Simulation summary

crystal; space group; method; magnetization M [μB per atom]
Nb8Mn; C2/m, monoclinic; r²SCAN; 0.0
Ag2AuNpCl8; P-1, triclinic; r²SCAN+U; 0.0